We ran r²SCAN on Sr2GeS4 (space group #11) and found that its unit cell volume is 355.4 Å³ and its number of atoms in the cell is 14.

We ran MACE-MPA-0 (machine-learned potential) on Sc3GaN4 (space group Pm-3m) and found that its unit cell volume (8 atoms) is 89.25 Å³ and its volume per atom is 11.16 Å³.

When CsPbI2Br (space group #62) is calculated with AM05, the unit cell volume is 916.2 Å³, the number of formula units Z is 4 and the volume per atom is 45.81 Å³.

When AuGaAsCl (space group I212121) is calculated with PBE, the unit cell volume (Z = 4) is 446.9 Å³.

When GeS (space group #198) is calculated with r²SCAN, the unit cell volume (Z = 4) is 185.3 Å³.

We ran BLYP on the hafnium tin sulfide HfSn3S8 (space group #166) and found that its unit cell volume (hexagonal axes, 36 atoms) is 961.5 Å³.

We ran GFN1-xTB (tight binding) on B4P3N (space group #44) and found that its unit cell volume (16 atoms) is 224.9 Å³.

We ran PBE+D3 on wurtzite ZnO and found that its unit cell volume is 49.08 Å³ and its number of atoms in the cell is 4.

We ran LDA on the potassium selenide KSe (space group #71) (remark: doubtful: it relaxed to a cell whose proportions differ from the given one's by over 8%) and found that its unit cell volume (8 atoms) is 257.1 Å³.

When BaAs (space group P-62m) is calculated with r²SCAN, the unit cell volume (12 atoms) is 436.4 Å³ and the volume per atom is 36.37 Å³.

When the calcium nickel silicide CaNi2Si (space group #59) is calculated with PBEsol, the unit cell volume (8 atoms) is 132.2 Å³.

We ran HSE06 on LuSF (space group #166) and found that its unit cell volume (hexagonal axes, Z = 6) is 333.9 Å³ and its volume per atom is 18.55 Å³.

When Ca6Mg23 (space group Fm-3m) is calculated with r²SCAN, the unit cell volume (116 atoms) is 3081 Å³.

We ran PBE on TbMn2Ge2 (space group I4/mmm) and found that its unit cell volume (Z = 2) is 168.9 Å³.

We ran r²SCAN on Pd2Ag intermetallic (space group #139) and found that its unit cell volume (6 atoms) is 93.84 Å³ and its volume per atom is 15.64 Å³.

When Rh3Co7 intermetallic (space group #156) is calculated with PET-OMat-S (machine-learned potential), the unit cell volume is 119.7 Å³ and the number of formula units Z is 1.